crystal & space group & theory & result \\
\hline
ordered Pd$_3$In$_{0.5}$Ga$_{0.5}$ & #123 & r²SCAN & Pd 4d PDOS at E$_F$ (states/eV/Pd atom) 0.82; In 5s PDOS at E$_F$ (states/eV/In atom) 0.18; In 5p PDOS at E$_F$ (states/eV/In atom) 0.17; Ga 4s PDOS at E$_F$ (states/eV/Ga atom) 0.24; Ga 4p PDOS at E$_F$ (states/eV/Ga atom) 0.15 \\
Sr$_3$Pd$_2$Sn$_9$ & #71 & r²SCAN & Sr 4d PDOS at E$_F$ (states/eV/Sr atom) 0.33; Pd 4d PDOS at E$_F$ (states/eV/Pd atom) 0.25; Sn 5s PDOS at E$_F$ (states/eV/Sn atom) 0.081; Sn 5p PDOS at E$_F$ (states/eV/Sn atom) 0.37 \\
Y$_3$Ag & #71 & r²SCAN & Y 4d PDOS at E$_F$ (states/eV/Y atom) 1.34; Ag 4d PDOS at E$_F$ (states/eV/Ag atom) 0.13 \\
Zr6As2N & C2/m & r²SCAN & Zr 4d PDOS at E$_F$ (states/eV/Zr atom) 0.75; As 4s PDOS at E$_F$ (states/eV/As atom) 0.011; As 4p PDOS at E$_F$ (states/eV/As atom) 0.056; N 2p PDOS at E$_F$ (states/eV/N atom) 0.064 \\
La$_2$Ni$_2$Zn$_{15}$ & #166 & r²SCAN & La 5d PDOS at E$_F$ (states/eV/La atom) 1.11; La 4f PDOS at E$_F$ (states/eV/La atom) 0.094; Ni 3d PDOS at E$_F$ (states/eV/Ni atom) 0.74; Zn 3d PDOS at E$_F$ (states/eV/Zn atom) 0.009 \\
YMoGe$_3$ & #194 & r²SCAN & Y 4d PDOS at E$_F$ (states/eV/Y atom) 0.17; Mo 4d PDOS at E$_F$ (states/eV/Mo atom) 0.81; Ge 4s PDOS at E$_F$ (states/eV/Ge atom) 0.014; Ge 4p PDOS at E$_F$ (states/eV/Ge atom) 0.12 \\
Ac$_2$Ni$_2$Se & #166 & r²SCAN+rVV10 & Ac 6d PDOS at E$_F$ (states/eV/Ac atom) 0.58; Ac 5f PDOS at E$_F$ (states/eV/Ac atom) 0.078; Ni 3d PDOS at E$_F$ (states/eV/Ni atom) 1.13; Se 4p PDOS at E$_F$ (states/eV/Se atom) 0.074 \\
ScZnGe & #62 & r²SCAN & Sc 3d PDOS at E$_F$ (states/eV/Sc atom) 1.36; Zn 3d PDOS at E$_F$ (states/eV/Zn atom) 0.016; Ge 4s PDOS at E$_F$ (states/eV/Ge atom) 0.013; Ge 4p PDOS at E$_F$ (states/eV/Ge atom) 0.12 \\